Calculated properties

DFT-HSE06 run on Si₄₂.₈₆N₅₇.₁₄ glass, P at the Si position (remark: this method failed its lab check in oxides; a learned potential made the glass; the carrier often lies away from the defect) finished: standard deviation over sites of the transition level above valence band (+1/0) = 0.50 eV
DFT-HSE06 run on amorphous InGaZnO4, Re on Ga's site (remark: this method failed its lab check; a learned potential made the glass) finished: standard deviation over sites of the transition level above valence band (+3/+2) = 0.22 eV, standard deviation over sites of the transition level above valence band (+2/+1) = 0.61 eV, standard deviation over sites of the transition level above valence band (+2/0) = 0.37 eV
DFT-HSE06 run on Hf₁₈.₁₈Si₁₈.₁₈O₄₅.₄₅N₁₈.₁₈ glass, C in an interstitial position (remark: this method failed its lab check in oxides; a learned potential made the glass) finished: standard deviation over sites of the transition level above valence band (0/-2) = 0.51 eV, standard deviation over sites of the transition level above valence band (+2/-2) = 0.31 eV
DFT-HSE06 run on Zr₁₆.₆₇Si₁₆.₆₇O₆₆.₆₇ glass, W at the Zr position (remark: this method failed its lab check; a learned potential made the glass) finished: standard deviation over sites of the transition level above valence band (+2/+1) = 0.43 eV, standard deviation over sites of the transition level above valence band (+1/0) = 0.23 eV, standard deviation over sites of the transition level above valence band (0/-1) = 0.38 eV